DFT results

r2SCAN run on Y3AlS6 [Cmc21, No. 36] (remark: signs depend on the cell's orientation) finished: linear electrooptic coefficient r33 (ionic term) = 1.18 pm/V, linear electrooptic coefficient r23 (ionic term) = -0.81 pm/V, linear electrooptic coefficient r42 (ionic term) = -0.30 pm/V, linear electrooptic coefficient r13 (ionic term) = -0.29 pm/V, linear electrooptic coefficient r51 (ionic term) = -0.27 pm/V
r2SCAN run on NbOF3 [P212121, No. 19] (remark: signs depend on the cell's orientation) finished: linear electrooptic coefficient r63 (ionic term) = 2.47 pm/V, linear electrooptic coefficient r52 (ionic term) = 1.34 pm/V, linear electrooptic coefficient r41 (ionic term) = 1.06 pm/V
r2SCAN run on ZnH4C4O4 [C2, No. 5] (remark: signs depend on the cell's orientation) finished: linear electrooptic coefficient r41 (ionic term) = -1.92 pm/V, linear electrooptic coefficient r43 (ionic term) = 0.81 pm/V, linear electrooptic coefficient r22 (ionic term) = 0.89 pm/V, linear electrooptic coefficient r32 (ionic term) = 0.42 pm/V, linear electrooptic coefficient r63 (ionic term) = -0.44 pm/V, linear electrooptic coefficient r12 (ionic term) = 0.06 pm/V
r2SCAN run on BaZrGe2O7 [C2] (remark: signs depend on the cell's orientation) finished: linear electrooptic coefficient r43 (ionic term) = -1.98 pm/V, linear electrooptic coefficient r32 (ionic term) = -1.96 pm/V, linear electrooptic coefficient r41 (ionic term) = 1.30 pm/V, linear electrooptic coefficient r12 (ionic term) = -1.03 pm/V, linear electrooptic coefficient r52 (ionic term) = 0.52 pm/V, linear electrooptic coefficient r22 (ionic term) = -0.02 pm/V